Calculated properties

crystal	space group	method	remark	total spin moment [μB/formula unit]
PdFe2	P-3m1	LDA (VWN)	another spin order may be lower	5.71
InNiFe	F-43m	r²SCAN	-	3.0
BiAsO3	Pnn2	r2SCAN+D4	-	0.00
Ba4Ir2O9	P-62m	r²SCAN	the magnetic order is undecided	0.00
ScSbO3	Pmmn	r²SCAN	-	0.00
quaternary Heusler GaCoFeCr	F-43m	LDA	-	2.02
Ni2Zr7Te2	Imm2	r²SCAN	-	0.00
NaBrF4	I-4	r²SCAN	-	0.00
La3Ag3As4	R-3m	r2SCAN+rVV10	-	0.00
Fe2PI	P-6m2	PW91	another spin order may be lower	4.60
Fe2NbSr3Se9	P-3m1	PBEsol+SOC	another spin order may be lower	6.33
TiMgO2	Cm	r2SCANh	-	0.00
InSbTe3	P21/m	r2SCAN+rVV10	-	0.00
NiPtCo2	Amm2	LDA	another spin order may be lower	4.41
La2WN3	Immm	r²SCAN	-	0.00
Li3RbBr4	Pmn21	PBE	-	0.00
ZnIrNp2Ge2	Pmc21	r²SCAN	the magnetic order is undecided	7.33
La2BaSe4	I-42d	HSE06	-	0.00
NiPt2	I41/amd	r2SCAN+rVV10	-	1.60
beta-gallium oxyhydroxide	-	r²SCAN	-	0.00
Sc2Ir	I4/mcm	r²SCAN	the magnetic order is undecided	0.35
NbLa2NaO6	P21/c	HSE06	-	0.00
MnTa4Si3	I4/mcm	r²SCAN	-	0.00
Li2SiO3 (lithium metasilicate)	Cc	HSE06	-	0.00